DFT results

When hole transport in NaCdSb (space group Pnma, No. 62) is calculated with r2SCAN+SOC (remark: The undoped crystal's own electrons and holes change the coefficient by 10 μV/K or more up to 10¹⁸ per cm³ at 300 K, up to 10¹⁹ at 600 K and up to 10²⁰ at 900 K, and the second set's often at heavier doping and lower temperature too. Those values, of which some even have their sign reversed, hang on the gap, and on giving electrons and holes the same relaxation time. r2SCAN usually makes a gap too narrow. HSE06 gives these bands a gap of 0.43 eV), the maximum power factor per unit relaxation time (PF/τ) at 300 K is 4.5 ×10¹⁰ W/(m K² s), the maximum power factor per unit relaxation time (PF/τ) at 600 K is 13 ×10¹⁰ W/(m K² s) and the maximum power factor per unit relaxation time (PF/τ) at 900 K is 23 ×10¹⁰ W/(m K² s). When InGaAs2 covered by amorphous SiO2 is calculated with r2SCAN with hybrid band edges (remark: a learned potential made the glass; this method failed its lab check), the CBO (SiO2 relative to InGaAs2) is 4.735 eV and the VBO (hole barrier) is 4.574 eV.